| crystal | symmetry | system | method | remark | result |
|---|---|---|---|---|---|
| B1 vanadium monocarbide | - | - | r2SCAN+rVV10 | - | density of states within about 0.4 eV of the Fermi level 0.541 states/eV per atom |
| ZnMoNbTi | P4mm, no. 99 | - | r2SCAN | - | states at the Fermi level 0.86 per eV per atom |
| LaPtSb | P63mc | - | r2SCAN+rVV10 | - | shear modulus 37.0 GPa; Young's modulus 98.6 GPa; Poisson ratio 0.33; density 10 g/cm³; hydrostatic bulk modulus 89.7 GPa; universal anisotropy index 0.44 |
| NaCu3F7 | C2/c | at 300 K | r2SCAN | - | frequency below which heat is carried in 100 nm grains (50%) 60 cm-1; frequency below which heat is carried in 100 nm grains (90%) 348 cm-1 |
| RhSbO₄ | I4₁md, no. 109 | - | r2SCAN | signs depend on the cell's orientation | ions' part of the Pockels coefficient (r33) 0.72 pm/V; ions' part of the Pockels coefficient (r13) -0.36 pm/V; ions' part of the Pockels coefficient (r51) 0.14 pm/V |
| AuMgSr₂ | Amm2, no. 38 | - | r2SCAN | metallic, and in good metals electrons carry most of the heat | electronic thermal conductivity by Wiedemann Franz at 300 K 25 W/(m K); bulk over shear modulus 2.64; longitudinal sound speed 2.91 km/s; transverse sound speed 1.46 km/s; mean sound speed 1.64 km/s; Debye temperature 151 K; minimum lattice thermal conductivity 0.31 W/(m K) |
| Nb₃TaHf | Cmcm, no. 63 | - | r2SCAN | - | energy of formation 0.06 eV/atom |
| Ag3Sc(PO4)2 | C2/m | electrons | r2SCAN with spin–orbit coupling | - | Seebeck coefficient at 600 K (doping 1e+18 per cm³) -525 μV/K; Seebeck coefficient at 600 K (doping 1e+19 per cm³) -329 μV/K; Seebeck coefficient at 600 K (doping 1e+20 per cm³) -149 μV/K; Seebeck coefficient at 600 K (doping 1e+21 per cm³) -40 μV/K |
| a-Si:H (30 at.% H, density 1.919 g/cm³) | - | - | r2SCAN+rVV10 | a learned potential made the glass | Cahill-Pohl minimum thermal conductivity at 300 K 0.98 W/(m K); Cahill-Pohl minimum thermal conductivity at high temperature 1.1 W/(m K); longitudinal speed of sound 6.24 km/s; transverse speed of sound 3.66 km/s |
| In₃Ag₃Ba | Pmmn, no. 59 | - | r2SCAN | - | states at the Fermi level per eV per atom of its element (Ba 5d) 0.46; states at the Fermi level per eV per atom of its element (Ag 4d) 0.047; states at the Fermi level per eV per atom of its element (In 5s) 0.063; states at the Fermi level per eV per atom of its element (In 5p) 0.46 |
| TaFeMg₂O₆ | P2₁/m, no. 11 | - | r2SCAN+U shifted to the HSE06 gap | - | refractive index at 589 nm (along b) 2.15; refractive index at 589 nm (at 30° from a) 2.15; refractive index at 589 nm (at 30° from c) 2.18 |
| PbK₄O₄ | P1̄, no. 2 | at T = 300 K | r2SCAN | - | frequency below which heat is carried in 100 nm grains (50%) 39 cm-1; frequency below which heat is carried in 100 nm grains (90%) 130 cm-1 |